[r²SCAN+rVV10 with HSE06 band edges] zircon-type HfSiO₄(101) deposited on cubic ZnSe(110): valence offset (film less substrate) = -2.52 eV, conduction offset (film less substrate) = 2.43 eV
[PBEsol+DMFT] trigonal Ti₆N₂O [No. 162]: largest lasting moment of a d shell in the paramagnet = 0.082 μB, largest instantaneous moment of a d shell = 1.549 μB, mass enhancement of the quasiparticles = 1.189